DFT results

formula & symmetry & system & theory & remark & result \\
\hline
CdMoTeO6 & P-421m & F on O's site, site 4e at 0.18 0.68 0.43 & r2SCAN+rVV10 with HSE06 band edges & further charges may be stable & emission width at 300 K (hole capture at charge 0) 0.66 eV \\
AgBi4F13 & #82 & Vac_F defect, 8g (0.07, 0.36, 0.89) & r2SCAN with HSE06 band edges & further charges may be stable & emission width at 300 K (hole capture at charge -1) 0.70 eV \\
ZnTe & #216 & Fe_i defect & hybrid DFT (HSE06) & - & emission width at 300 K (electron capture at charge +2) 0.22 eV \\
wurtzite-derived ZnSiN2 & - & Li_Zn defect & r2SCAN with HSE06 band edges & further charges may be stable & emission width at 300 K (electron capture at charge 0) 0.59 eV \\
CdBeSe2 & #33 & F_Se defect, 4a position with (x, y, z) = (0.11, 0.15, 0.6) & r2SCAN with HSE06 band edges & - & emission width at 300 K (hole capture at charge -1) 0.39 eV \\
Sr7Hf(BO3)6 & #148 & Al_Hf defect & r2SCAN with HSE06 band edges & further charges may be stable & emission width at 300 K (electron capture at charge 0) 0.81 eV \\
Ge5Si11 & #8 & Vac_Si defect, 2a position with (x, y, z) = (1.0, 0, 0.5) & r2SCAN with HSE06 band edges & - & emission width at 300 K (hole capture at charge -1) 0.25 eV \\
Ga2AlN3 & #44 & Vac_Al defect & r2SCAN with HSE06 band edges & - & emission width at 300 K (electron capture at charge 0) 0.39 eV \\